First-principles data

According to r²SCAN+rVV10, La6AlSb2 (space group No. 189) has a ρλ product along the least favorable axis of 81.7 ×10⁻¹⁶ Ω m² and a spin polarization of the current of 40 %. According to r²SCAN+rVV10, AuInSb2 (space group No. 10) has a ρλ product along the least favorable axis of 21.8 ×10⁻¹⁶ Ω m². At the r2SCAN level, Ti4SnSe8 (space group R-3m) shows a ρλ product along the least favorable axis of 230 ×10⁻¹⁶ Ω m² and a spin polarization of the current of 92 %. According to r2SCAN, Tc3Ru (space group P63/mmc) has a ρλ product along the least favorable axis of 7.03 ×10⁻¹⁶ Ω m². At the r2SCAN level, ZrZnGe (space group No. 62) shows a ρλ product along the least favorable axis of 58.9 ×10⁻¹⁶ Ω m². At the r2SCAN level, Ho2Ni2Pb (space group Cmmm) shows a ρλ product along the least favorable axis of 29.9 ×10⁻¹⁶ Ω m². According to r2SCAN, Ti2Al (space group No. 62) has a ρλ product along the least favorable axis of 42.6 ×10⁻¹⁶ Ω m². At the r2SCAN level, Mg2Pd3Au4 (space group No. 12) shows a ρλ product along the least favorable axis of 13.9 ×10⁻¹⁶ Ω m².